Computed values

* Au₅Al (Cmmm, #65): r²SCAN formation energy -0.13 eV/atom
* Y₃ScO₆ (Cmc2₁, #36), positive charge carriers (holes): r2SCAN+SOC (PF/τ)_max (300 K) 11 ×10¹⁰ W/(m K² s), (PF/τ)_max (600 K) 18 ×10¹⁰ W/(m K² s), (PF/τ)_max (900 K) 24 ×10¹⁰ W/(m K² s)